Simulation summary

With r2SCAN, we obtain for PmHoO2Te (P2_1/m) a mean atomic volume of 21.1 A^3/atom.
Calculations on the (100) surface plane of As2S5 (Fdd2) (terminated by S (out of AsS) over As (out of AsS) and S) with r2SCAN+rVV10 yield an out-of-plane displacement of outer sulfur atoms (positive away from the slab centre) of -1.16 Å.
With r2SCAN, we obtain for YbAgAuSi2 (I-4m2) a mean Yb Bader volume of 16.2 Å³, a mean Ag Bader volume of 18.4 Å³, a mean Au Bader volume of 22.8 Å³ and a mean Si Bader volume of 17.4 Å³.
Calculations on Sr2Sb3 (P2_1/c) with r2SCAN+rVV10 yield an electron effective mass me* at 19° from c of 0.24 m0, a mn* at 19° to the bc-plane normal of 0.38 m0 and an electron mass parallel to the b-axis of 0.53 m0.
Calculations on InSnF3 (Cmc2_1) with r2SCAN+rVV10 yield a n(Sn 5p) per atom summed over filled states of 0.9, a centroid of the occupied Sn 5p PDOS (E_VBM = 0) of -4.13 eV, a n(F 2p) per atom summed over filled states of 5.6 and a centroid of the occupied F 2p PDOS (E_VBM = 0) of -4.75 eV.
Calculations on MgHg2Zn3S6 (P3m1) (at 0.5 GPa) with PBEsol yield a calculated smallest valence-to-conduction band gap at the same k-point of 0.799 eV.
With r2SCAN, we obtain for US2O9 (P-1) an αh of 7.69 and an average longitudinal optical (LO) phonon energy of 54 meV.
With r2SCAN with HSE06 band edges, we obtain for Ni on the Si site in 24R-SiC (3a site at (0, 0, 0.71)) a PL FWHM (300 K, hole capture, initial charge -1) of 0.36 eV.
With r2SCAN+rVV10, we obtain for La8SiTe4S3 (R-3m) a n(La 5d) per atom summed over filled states of 2.1, a n(La 4f) per atom summed over filled states of 0.2, a centre of gravity of the occupied La 4f states with respect to the Fermi energy of -2.22 eV, a n(Si 3p) per atom summed over filled states of 2.9, a centre of gravity of the occupied Si 3p states with respect to the Fermi energy of -1.60 eV and a n(Te 5s) per atom summed over filled states of 1.6.
Calculations on the Si vacancy in wurtz-stannite Cu2HgSiSe4 with r2SCAN with HSE06 band edges (remark: further charges may be stable) yield an ε(+2/0) − Ev of 0.20 eV and an Ec − ε(+2/0) of 0.84 eV.
Calculations on the Mg vacancy in Mg2ZnN2 (I4/mmm) (assuming phase equilibrium with the bulk decomposition products) with r2SCAN with HSE06 band edges yield a ΔEf(q = +4) with the Fermi energy at the VBM of 2.37 eV, a ΔEf(q = +3) with the Fermi energy at the VBM of 2.62 eV, a ΔEf(q = +2) with the Fermi energy at the VBM of 2.95 eV, a ΔEf(q = +1) with the Fermi energy at the VBM of 3.39 eV and a ΔEf(q = -2) with the Fermi energy at the VBM of 5.52 eV.
Calculations on ordered NaBr0.75Cl0.25 (Pm-3m) with r2SCAN+rVV10 yield a me* of 0.35 m0.
With r2SCAN, we obtain for orthorhombic perovskite PrRuO3 a compression modulus of 198 GPa.
With r2SCAN+U, we obtain for MgV2O2(PO4)2 (P1) a shear modulus of elasticity of 59.1 GPa, a Young's modulus of 150 GPa, a Poisson coefficient of 0.27, a density ρ of 3.40 g cm⁻³, a K of 109 GPa and a Ranganathan–Ostoja-Starzewski anisotropy index of 0.55.
Calculations on TlPuH2Br8 (P-1) with r2SCAN+rVV10 yield an energy above the convex hull of 70 meV per atom, an energy of cohesion of 2.74 eV per atom, a density ρ of 4.83 g cm⁻³ and a ΔHf (incl. SOC) of -0.868 eV per atom.
Calculations on LiSmGe2 (Pnma) with r2SCAN yield a lightness (L*) of 73, a CIELAB a* of 1, a colour coordinate b* of -1 and a colour coordinate C* (CIELAB) of 1.